Calculated properties

Crystal & Symmetry & System & Functional & Remark & Result \\
\hline
BeGeN2 & Pna2_1 & substitutional C on the N site, Wyckoff 4a, (x, y, z) = (0.09, 0.63, 0.39), μi fixed by the compound's decomposition products & r2SCAN with HSE06 band edges & - & E_f(q = +1, EF = E_VBM) 2.87 eV; E_f(q = 0, EF = E_VBM) 3.23 eV; E_f(q = -1, EF = E_VBM) 4.82 eV \\
La2O2Se & P-3m1 & N on O's site, in the growth that favours it most & r2SCAN with HSE06 band edges & - & E_f(q = +2, EF = E_VBM) 1.01 eV; E_f(q = 0, EF = E_VBM) 1.15 eV; E_f(q = -1, EF = E_VBM) 1.98 eV \\
Sr2Ge3O8 & C2/m & substitutional La on the Sr site, at the defect's most favorable μ limit & r2SCAN with HSE06 band edges & - & E_f(q = +1, EF = E_VBM) -3.02 eV; E_f(q = -1, EF = E_VBM) 5.64 eV \\
ordered ZnTe0.125Se0.875 & F-43m & substitutional N on the Se site, 24g site at (0.5, 0.25, 0.25), under growth conditions most favorable to the defect & r2SCAN with HSE06 band edges & - & E_f(q = +1, EF = E_VBM) 3.33 eV; E_f(q = 0, EF = E_VBM) 2.66 eV; E_f(q = -1, EF = E_VBM) 2.76 eV \\
AgSO3F (silver(I) fluorosulfate) & P2_1 & F vacancy, Wyckoff position 2a at (0.24, 0.76, 0.62), chemical potentials most favourable to the defect & r2SCAN with HSE06 band edges & - & E_f(q = +1, EF = E_VBM) -0.27 eV; E_f(q = 0, EF = E_VBM) 0.89 eV; E_f(q = -1, EF = E_VBM) 2.92 eV \\
CsCdP3O9 & Pnma & C on O's site, site 4c at 0.29 0.25 0.32, in the growth that favours it most & r2SCAN with HSE06 band edges & - & E_f(q = +2, EF = E_VBM) -0.15 eV; E_f(q = 0, EF = E_VBM) 4.47 eV; E_f(q = -1, EF = E_VBM) 7.36 eV; E_f(q = -2, EF = E_VBM) 12.83 eV \\
SrLaMgTaO6 & Pc & substitutional Co on the Mg site, at the defect's most favorable μ limit & r2SCAN with HSE06 band edges & further charges may be stable & E_f(q = +3, EF = E_VBM) -4.49 eV; E_f(q = +2, EF = E_VBM) -3.62 eV; E_f(q = +1, EF = E_VBM) -2.18 eV; E_f(q = -1, EF = E_VBM) 4.63 eV \\
tilasite (CaMg(AsO4)F) & - & As vacancy, at the defect's most favorable μ limit & r2SCAN with HSE06 band edges & - & E_f(q = -3, EF = E_VBM) 18.15 eV; E_f(q = -4, EF = E_VBM) 23.34 eV; E_f(q = -5, EF = E_VBM) 28.98 eV \\
sulvanite-type copper tantalum sulfide & P-43m & substitutional W on the Ta site, at the defect's most favorable μ limit & r2SCAN with HSE06 band edges & - & E_f(q = +1, EF = E_VBM) -0.87 eV; E_f(q = 0, EF = E_VBM) 0.96 eV; E_f(q = -1, EF = E_VBM) 3.61 eV \\
zircon (ZrSiO4) & - & substitutional Al on the Zr site, at the defect's most favorable μ limit & r2SCAN with HSE06 band edges & - & E_f(q = +1, EF = E_VBM) 3.17 eV; E_f(q = 0, EF = E_VBM) 3.66 eV; E_f(q = -1, EF = E_VBM) 4.92 eV \\
Bi3TaO7 & P-1 & interstitial Bi, in the growth that favours it most & r2SCAN with HSE06 band edges & further charges may be stable & E_f(q = +3, EF = E_VBM) -3.29 eV; E_f(q = +1, EF = E_VBM) 1.65 eV; E_f(q = 0, EF = E_VBM) 4.73 eV; E_f(q = -1, EF = E_VBM) 7.05 eV \\
Ti3O3N2 & Cm & Ti vacancy, Wyckoff 2a, (x, y, z) = (0, 0, 0), μi fixed by the compound's decomposition products & r2SCAN with HSE06 band edges & - & E_f(q = +2, EF = E_VBM) -0.04 eV; E_f(q = 0, EF = E_VBM) 4.29 eV; E_f(q = -1, EF = E_VBM) 6.21 eV; E_f(q = -3, EF = E_VBM) 10.25 eV; E_f(q = -4, EF = E_VBM) 11.53 eV \\
NaCuZrS3 & Cmcm & substitutional F on the S site, 8f site at (0, 0.37, 0.56), most favorable growth conditions for the defect & r2SCAN with HSE06 band edges & further charges may be stable & E_f(q = +1, EF = E_VBM) 0.13 eV \\
AgMoO2(PO4) & P2_1/c & Ag interstitial, at the defect's most favorable μ limit & r2SCAN with HSE06 band edges & - & E_f(q = +1, EF = E_VBM) -1.64 eV; E_f(q = 0, EF = E_VBM) 0.89 eV \\
BaBiBS4 & C2/m & substitutional K on the Ba site, at the defect's most favorable μ limit & r2SCAN with HSE06 band edges & further charges may be stable & E_f(q = -1, EF = E_VBM) 1.29 eV \\
SrCa2BiN & P4/mmm & substitutional Li on the Ca site, at the defect's most favorable μ limit & r2SCAN+rVV10 with HSE06 band edges & - & E_f(q = 0, EF = E_VBM) 0.93 eV; E_f(q = -1, EF = E_VBM) 0.93 eV \\